First-principles data

DFT-r2SCAN run on Y-Pd-Zn compound Y₃Pd₄Zn₄ [Immm] finished: bare intraband plasma frequency ħω_p = 3.93 eV, minimum principal-axis bare plasma energy ħω_p,min = 3.38 eV, energy of the lowest-lying plasmon = 12.41 eV, plasmonic quality factor −ε1/ε2 at 633 nm = 0.77, absorptance averaged over the solar spectrum in the opaque limit = 33 %, T_vis of a 10 nm film = 33 %